Calculated properties

PET-OMAD-S (machine-learned potential) run on Ca2GaIn (Amm2) finished: volume of the conventional unit cell = 216.9 Å³, number of formula units Z = 2
PBEsol run on SrCaZrPbO6 (R3) finished: volume of the conventional unit cell (hexagonal axes, Z = 3) = 417.8 Å³
PBEsol run on V5Pd (P4/mmm) finished: volume of the conventional unit cell = 79.89 Å³, number of formula units Z = 1
LDA run on SrSn (Cmcm) finished: volume of the conventional unit cell = 259.1 Å³, number of atoms in the cell = 8
rev-vdW-DF2 run on PtInF6 (C2/m) finished: volume of the conventional unit cell = 233.0 Å³, number of atoms in the cell = 16
PBEsol run on Pb8Cd2Te3SSe6 (Pm) finished: volume of the conventional unit cell (20 atoms) = 567.3 Å³
HSE06 run on Ag3Cd (Pm-3m) finished: volume of the conventional unit cell (4 atoms) = 73.42 Å³
rVV10 run on PtV2S2Se4 (C2/m) finished: volume of the conventional unit cell (18 atoms) = 360.6 Å³